First-principles data

crystal & symmetry & functional & result \\
\hline
Fe2VO5 & C2/c & r²SCAN+U & maximum altermagnetic spin splitting 0.45 eV; average AM spin splitting 0.163 eV \\
hausmannite (trimanganese tetroxide) & - & r2SCAN & maximum altermagnetic spin splitting 0.18 eV; average AM spin splitting 0.034 eV \\
Li2Mn2OSe2 & I4/mmm & r2SCAN & maximum altermagnetic spin splitting 1.34 eV; average AM spin splitting 0.535 eV; energy of the lowest non-altermagnetic order relative to the lowest altermagnetic order 0.2 meV per magnetic atom \\
rutile manganous fluoride & P4$_{2}$/mnm, No. 136 & r2SCAN & maximum altermagnetic spin splitting 0.20 eV; average AM spin splitting 0.048 eV; energy of the lowest non-altermagnetic order relative to the lowest altermagnetic order 7.4 meV per magnetic atom \\
tetragonal lithium manganese dioxide & - & r²SCAN+U & maximum altermagnetic spin splitting 0.31 eV; average AM spin splitting 0.076 eV \\
Tl$_{2}$WCl$_{6}$ & P4/mnc, No. 128 & r²SCAN+U+rVV10 & maximum altermagnetic spin splitting 0.01 eV; energy of the lowest non-altermagnetic order relative to the lowest altermagnetic order 1.8 meV per magnetic atom \\
copper(I) ferrite & Pna2$_{1}$, No. 33 & r2SCAN & maximum altermagnetic spin splitting 0.10 eV; average AM spin splitting 0.016 eV; energy of the lowest non-altermagnetic order relative to the lowest altermagnetic order 282.3 meV per magnetic atom \\
Dy$_{2}$CoTcO$_{6}$ & P2$_{1}$/m, No. 11 & r2SCAN & maximum altermagnetic spin splitting 0.12 eV; average AM spin splitting 0.016 eV; energy of the lowest non-altermagnetic order relative to the lowest altermagnetic order 8.3 meV per magnetic atom \\